monoclinic Ca₃Si₂O₇ (P2₁/c), 300 K by r2SCAN → lattice thermal conductivity 1.7 W/(m K), isotopically pure lattice thermal conductivity 1.7 W/(m K), lattice thermal conductivity in 100 nm grains 1.6 W/(m K), lattice thermal diffusivity 0.79 mm²/s, isochoric heat capacity 2.19 MJ/(m³ K), heat capacity weighted anharmonic linewidth percent of frequency 3.8